Computed values

When ordered Sr0.25Ca0.75TiO3 (Amm2) is calculated with MACE-MPA-0+D3(BJ) (machine-learned potential), the cell volume is 457.9 Å³ and the number of atoms in the cell is 40.

When Y2PtIn (P4/mmm) is calculated with PET-OMAD-S (machine-learned potential), the cell volume is 92.52 Å³ and the number of formula units Z is 1.

We ran r²SCAN+rVV10 on calcium cadmium telluride (CaCd2Te3) (Cc) and found that its cell volume (24 atoms) is 899.8 Å³.

We ran optB86b-vdW on intermetallic VWIr2 (Cmmm) and found that its cell volume (8 atoms) is 115.1 Å³.

We ran rev-vdW-DF2 on ZrSiTe (P4/nmm) and found that its cell volume is 130.6 Å³, its number of formula units Z is 2 and its volume per atom is 21.77 Å³.

When delta-AuSn (P63/mmc) is calculated with r²SCAN, the cell volume (4 atoms) is 92.00 Å³.

We ran r²SCAN on ordered Cu2CaSi0.5Ge0.5S4 (Amm2) and found that its cell volume is 637.3 Å³ and its number of atoms in the cell is 32.

We ran GGA-PBEsol on CdGePBi (I212121) and found that its cell volume (Z = 4) is 437.2 Å³ and its volume per atom is 27.33 Å³.